Formula, Space group, System, Functional, Remark, Result, lab value
Tm2PdPtAs2, "P-4m2, #115", -, DFT-PBEsol, -, volume 21 Å³/atom, -
C11b FeAl2, -, -, DFT-r2SCAN, -, largest spin moment within a sphere 0.91 μB, -
TbTmCu2O2Se2, P4mm, -, DFT-r2SCAN, -, volume 16 Å³/atom, -
Ca3SeSi3, Cmmm, -, DFT-HSE06, -, formation energy -0.4 eV/atom, -
RbLi6NbO6, "R-3m, #166", -, DFT-HSE06, -, theoretical least direct gap 5.64 eV; density 3.71 g/cm³; energy above competing phases 1 meV/atom, -
K2GdP2S7, "C2, #5", -, r2SCAN+rVV10, -, energy above hull 2 meV/atom; cohesive energy 4.09 eV/atom; density 2.79 g/cm³, -
CrPt3, P63/mmc, -, LDA (VWN), -, density of states within about 0.4 eV of the Fermi level 1.346 states/eV per atom; spin polarisation near the Fermi level 50.95 %; largest spin moment on one atom 2.423 μB, "CrPt3 (Pm-3m): ordered moment = 2.22 μB (for Cr, 300 K, ordered alloy)"
Ir3B2 (0 1 1) surface, "Imma, #74", "top layer Ir (out of IrB), then Ir", DFT-r2SCAN, -, work function 5.3 eV, -
rocksalt silver monofluoride, -, -, revPBE+D3, -, lattice constant a 4.992 Å, a = 4.92 Å (cF8)
CaIrAs, "I4_1md, #109", -, DFT-r2SCAN, -, unscreened plasma energy of free electrons 2.97 eV; least unscreened plasma energy over polarisations 2.74 eV; lowest plasmon 14.97 eV; plasmonic quality −ε1/ε2 at 633 nm 0.01; sunlight absorbed by an opaque piece 47 %; daylight through a 10 nm film 31 %, -
strontium bromide (001)/SiGe (110), -, -, r2SCAN+rVV10 with HSE06 band edges, -, valence offset (film less substrate) -2.77 eV; conduction offset (film less substrate) 1.73 eV, -
C7H5NO5Sr, "P-1, #2", conduction-band electrons, HSE06+SOC, "The electrons are so heavy that they may hop rather than move in bands, which the calculation assumes", Seebeck coefficient at 300 K (doping 1e+18 per cm³) -724 μV/K; Seebeck coefficient at 300 K (doping 1e+19 per cm³) -526 μV/K; Seebeck coefficient at 300 K (doping 1e+20 per cm³) -327 μV/K; Seebeck coefficient at 300 K (doping 1e+21 per cm³) -126 μV/K, -
Ba2GeSe4, "P2_1/m, #11", conduction-band electrons, HSE06+SOC, -, highest power factor over relaxation time (300 K) 5.7 ×10¹⁰ W/(m K² s); highest power factor over relaxation time (600 K) 13 ×10¹⁰ W/(m K² s); highest power factor over relaxation time (900 K) 19 ×10¹⁰ W/(m K² s), -
K2Pd(OH)6, "R-3, #148", -, DFT-r2SCAN, -, electron density of states mass 2.5 m_e; effective density of conduction states at 300 K 1e+20 per cm³; distance to the next conduction band 0.66 eV; hole mass 6.2 m_e; hole density of states mass 15 m_e; effective density of valence states at 300 K 1.5e+21 per cm³, -
gadolinium oxynitrate (GdO(NO3)), "P-42_1m, #113", -, DFT-HSE06, -, net magnetic moment 0.0 μB/atom, -
KRb3Cl4F4, "Amm2, #38", -, MS0, -, energy of mixing from RbClF and KClF in the I4/mmm structure 4.103 meV/atom, -
SrMg2CoGa, "P4/mmm, #123", -, DFT-r2SCAN, -, colour CIELAB (L*) 74; colour CIELAB (a*) 6; colour CIELAB (b*) -3; colour CIELAB (C*) 7, -
CaNiMoO(PO4)2, "Pnma, #62", -, r2SCAN+U, -, field gradient Vzz (Ca) 2.08 ×10²¹ V/m²; field gradient's asymmetry (Ca) 0.84; quadrupole coupling size (Ca) 2.05 MHz; highest NQR line (Ca) 0.407 MHz; field gradient Vzz (Ni) -1.23 ×10²¹ V/m²; field gradient's asymmetry (Ni) 0.86, -
Ni5PdPt6, Cmmm, -, DFT-r2SCAN, -, field gradient Vzz (Pd) -1.62 ×10²¹ V/m²; field gradient's asymmetry (Pd) 0.20; quadrupole coupling size (Pd) 25.8 MHz; highest NQR line (Pd) 7.69 MHz, -
P21/c CaTiSiO5(100) on P-3m1 CaCd2Sb2(10-11), -, -, r2SCAN+rVV10, -, work of separation 0.630 J/m²; shortest distance across 2.27 Å, -
Ta3Co, P4/mmm, -, DFT-r2SCAN, -, density 15.58 g/cm³; mean distance to the nearest neighbour 2.724 Å; lattice constant a 3.187 Å; lattice constant c 6.315 Å; mean distance from the Co site to its 8 nearest neighbours 2.695 Å, -
YCu2Sn2, "C2/m, #12", -, DFT-r2SCAN, -, mean interband ε2 from 800 to 2500 nm 22, -
PdS, P42/mmc, "(101) surface, 12.1 Å film", HISS, -, surface electron affinity 4.8 eV, -
BaCa2Cu, "Cmcm, #63", -, DFT-r2SCAN, -, absorption of a small sphere in water (400 to 700 nm) 53 μm²/μm³; absorption of a small sphere in water (700 to 1350 nm) 6.7 μm²/μm³, -